Computed values

[r2SCAN meta-GGA] Zn2GeSiAs4 (space group I-42m), at a temperature of 600 K: phonon frequency at which cumulative κ_lat reaches 50% of the total = 50 cm⁻¹, phonon frequency at which cumulative κ_lat reaches 90% of the total = 108 cm⁻¹
[r2SCAN meta-GGA] Ca2MgBiN (calcium magnesium bismuth nitride) (space group P4/mmm), at a temperature of 600 K: phonon frequency at which cumulative κ_lat reaches 50% of the total = 62 cm⁻¹, phonon frequency at which cumulative κ_lat reaches 90% of the total = 264 cm⁻¹
[r2SCAN meta-GGA] LaCuTeS (space group P21/c), at 300 K: phonon frequency at which cumulative κ_lat reaches 50% of the total = 37 cm⁻¹, phonon frequency at which cumulative κ_lat reaches 90% of the total = 103 cm⁻¹
[r²SCAN+U] Mg2Ni3O8 (magnesium nickel oxide) (space group C2/m), at a temperature of 300 K: phonon frequency at which cumulative κ_lat reaches 50% of the total = 99 cm⁻¹, phonon frequency at which cumulative κ_lat reaches 90% of the total = 233 cm⁻¹
[r²SCAN+rVV10] LaGaSe2 (space group Cm), at 600 K: phonon frequency at which cumulative κ_lat reaches 50% of the total = 41 cm⁻¹, phonon frequency at which cumulative κ_lat reaches 90% of the total = 103 cm⁻¹
[r2SCAN meta-GGA] Al4TiO8 (aluminum titanium oxide) (space group C2/m), at a temperature of 600 K: phonon frequency at which cumulative κ_lat reaches 50% of the total = 143 cm⁻¹, phonon frequency at which cumulative κ_lat reaches 90% of the total = 394 cm⁻¹
[r²SCAN+U] CrVF6 (chromium vanadium fluoride) (space group R-3), at a temperature of 300 K: phonon frequency at which cumulative κ_lat reaches 50% of the total = 86 cm⁻¹, phonon frequency at which cumulative κ_lat reaches 90% of the total = 260 cm⁻¹
[r²SCAN+rVV10] Ba4Ga4SnSe12 (barium gallium tin selenide) (space group P-421c), at a temperature of 300 K: phonon frequency at which cumulative κ_lat reaches 50% of the total = 25 cm⁻¹, phonon frequency at which cumulative κ_lat reaches 90% of the total = 68 cm⁻¹
[r2SCAN meta-GGA] pyrite-type SnO2 (space group Pa-3), at 600 K: phonon frequency at which cumulative κ_lat reaches 50% of the total = 89 cm⁻¹, phonon frequency at which cumulative κ_lat reaches 90% of the total = 237 cm⁻¹
[r2SCAN meta-GGA] ZrTiO4 (space group P2/c), at 600 K: phonon frequency at which cumulative κ_lat reaches 50% of the total = 107 cm⁻¹, phonon frequency at which cumulative κ_lat reaches 90% of the total = 415 cm⁻¹
[r2SCAN meta-GGA] pyrite-type PdN2, at a temperature of 600 K: phonon frequency at which cumulative κ_lat reaches 50% of the total = 90 cm⁻¹, phonon frequency at which cumulative κ_lat reaches 90% of the total = 135 cm⁻¹
[r2SCAN meta-GGA] LiInP2O7 (space group P21), at a temperature of 300 K: phonon frequency at which cumulative κ_lat reaches 50% of the total = 48 cm⁻¹, phonon frequency at which cumulative κ_lat reaches 90% of the total = 133 cm⁻¹